Computed values

At the HSE level, MoPtCo (space group #65) shows a volume of the conventional unit cell (12 atoms) of 160.9 Å³ and a volume per atom of 13.41 Å³. According to HSE, CsAuAlF6 (space group #5) has a unit cell volume of 347.4 Å³ and a number of formula units Z of 2. According to LDA, ordered Hg0.5Zn0.5S0.5Se0.5 (space group #156) has a unit cell volume of 370.3 Å³ and a number of atoms in the cell of 16. According to BEEF-vdW, Cs2Pt3Se4 (space group #69) has a volume of the unit cell (36 atoms) of 1141 Å³.